{"formula": "tetragonal Mg7CuO8", "sg": "P4/mmm, #123", "xc": "r2SCAN", "Pugh ratio (K/G)": 1.40, "longitudinal acoustic velocity [km/s]": 9.10, "transverse sound velocity [km/s]": 5.51, "average acoustic velocity [km/s]": 6.09, "θD [K]": 863, "minimum lattice thermal conductivity [W/mK]": 2.5}
{"formula": "LiH2PO4", "sg": "Pna21", "xc": "r2SCAN", "Pugh ratio (K/G)": 1.68, "longitudinal acoustic velocity [km/s]": 5.37, "transverse sound velocity [km/s]": 3.10, "average acoustic velocity [km/s]": 3.44, "θD [K]": 472, "minimum lattice thermal conductivity [W/mK]": 1.4}
{"formula": "α-Sn2Hg3K2S8", "xc": "r2SCAN+rVV10", "Pugh ratio (K/G)": 1.96, "longitudinal acoustic velocity [km/s]": 2.73, "transverse sound velocity [km/s]": 1.50, "average acoustic velocity [km/s]": 1.67, "θD [K]": 166, "minimum lattice thermal conductivity [W/mK]": 0.35}
{"formula": "monoclinic C6H8Cl4N4Pd", "sg": "P2_1/c, #14", "xc": "r2SCAN+rVV10", "Pugh ratio (K/G)": 2.48, "longitudinal acoustic velocity [km/s]": 4.02, "transverse sound velocity [km/s]": 2.06, "average acoustic velocity [km/s]": 2.31, "θD [K]": 301, "minimum lattice thermal conductivity [W/mK]": 0.87}